Calculated properties

Ni8Pt2FeMn [C2/m, No. 12] / r²SCAN / average distance from Mn to its 12 nearest neighbors 2.593 angstrom / average distance from Fe to its 12 nearest neighbors 2.574 angstrom